When monoclinic Li2ScTaSe4 [No. 10] is calculated with PET-OMAD-S (machine-learned potential), the unit cell volume is 149.3 Å³ and the number of atoms in the cell is 8.

When CdMoTeO6 [P-421m] is calculated with rVV10, the unit cell volume (18 atoms) is 260.3 Å³.

When orthorhombic Ca2PdSi [No. 38] is calculated with OFR2, the unit cell volume (8 atoms) is 193.9 Å³.

When monoclinic La2TlO4F [No. 12] is calculated with PBEsol, the unit cell volume (16 atoms) is 232.3 Å³ and the volume per atom is 14.52 Å³.

When In4As3Sb [Cm] is calculated with r2SCAN, the unit cell volume is 964.1 Å³ and the number of formula units Z is 4.

We ran r2SCAN on LiCoSbO4 [Imma] and found that its unit cell volume (Z = 4) is 308.8 Å³ and its volume per atom is 11.03 Å³.

We ran PET-OMAD-S (machine-learned potential) on hexagonal Mg3Y3CuSi2 [No. 189] and found that its unit cell volume is 185.9 Å³, its number of formula units Z is 1 and its volume per atom is 20.66 Å³.

When trigonal Hf2C [No. 164] is calculated with PBEsol, the unit cell volume (3 atoms) is 48.44 Å³.